Calculated properties

## AuGa$_{2}$ [I4/mcm]
DFT (PBEsol) results
unit cell volume (12 atoms): 210.7 Å³

## Ti$_{2}$Mn$_{4}$Zn$_{3}$C$_{3}$ [C2/c]
DFT (r2SCAN) results
unit cell volume: 576.5 Å³
number of formula units Z: 4

## KAs$_{3}$ [I4/mcm]
DFT (LDA) results
unit cell volume: 455.6 Å³
number of atoms in the cell: 16
volume per atom: 28.47 Å³

## NaMnAs [P4/nmm]
DFT (PBE) results
unit cell volume: 119.6 Å³
number of formula units Z: 2

## Hf$_{5}$Te$_{4}$ [I4/m]
vdW-DF-cx results
unit cell volume (18 atoms): 421.9 Å³
volume per atom: 23.44 Å³

## Sr3Cd4Sn4 [Immm]
DFT (r2SCAN) results
unit cell volume (Z = 2): 624.6 Å³
volume per atom: 28.39 Å³

## MoReS$_{2}$Se$_{2}$ [R3m]
PBE+D3(BJ) results
unit cell volume (hexagonal axes): 326.2 Å³
number of atoms in the cell: 18

## YCoI$_{4}$F [P-42c]
r²SCAN+U results
unit cell volume (Z = 2): 569.2 Å³

## ZrTiSi$_{2}$ [Pmc2$_{1}$]
PET-OMat-S (machine-learned potential) results
unit cell volume: 131.6 Å³
number of formula units Z: 2

## Sb$_{2}$AsS$_{2}$ [C2/m]
r²SCAN+rVV10 results
unit cell volume: 490.8 Å³
number of atoms in the cell: 20
volume per atom: 24.54 Å³

## magnesium scandium selenide spinel
hybrid DFT (HSE06) results
unit cell volume: 1395 Å³
number of formula units Z: 8
volume per atom: 24.91 Å³

## CsRb$_{3}$Pt$_{2}$Bi$_{4}$ [Amm2]
hybrid DFT (HSE06) results
unit cell volume: 788.7 Å³
number of formula units Z: 2

## ZrAg2Cd [Fm-3m]
DFT (PBEsol) results
unit cell volume: 295.0 Å³
number of formula units Z: 4

## zinc-blende gallium antimonide
optB88-vdW results
unit cell volume: 244.3 Å³
number of atoms in the cell: 8

## BaCeBS$_{4}$ [P2$_{1}$/m]
DFT (r2SCAN) results
unit cell volume (Z = 2): 321.3 Å³
volume per atom: 22.95 Å³

## Cd$_{4}$TeSe$_{3}$ [Pmm2]
B3LYP results
unit cell volume: 255.4 Å³
number of atoms in the cell: 8

## Ba2Al2O5 [C2/m]
SevenNet-l3i5 (machine-learned potential) results
unit cell volume: 262.0 Å³
number of formula units Z: 2

## CuGaO3 [R3c]
DFT (r2SCAN) results
unit cell volume (hexagonal axes): 285.9 Å³
number of formula units Z: 6

## Zr$_{2}$GeSi$_{3}$O$_{12}$ [P2]
DFT (r2SCAN) results
unit cell volume: 268.6 Å³
number of formula units Z: 1

## Rb2KOCl [Cmcm]
hybrid DFT (HSE06) results
unit cell volume: 592.0 Å³
number of formula units Z: 4

## LiAg$_{3}$ [Fmmm]
DFT (PBE) results
unit cell volume (16 atoms): 274.6 Å³
volume per atom: 17.16 Å³

## Ca2VWO6 [P21/c]
r²SCAN+U results
unit cell volume (Z = 2): 233.2 Å³

## CuFe$_{2}$S$_{3}$ [Pnma]
PET-OMAD-S (machine-learned potential) results
unit cell volume: 350.4 Å³
number of atoms in the cell: 24

## Zr$_{2}$Ti$_{2}$PbSn [I4mm]
hybrid DFT (HSE06) results
unit cell volume: 252.6 Å³
number of formula units Z: 2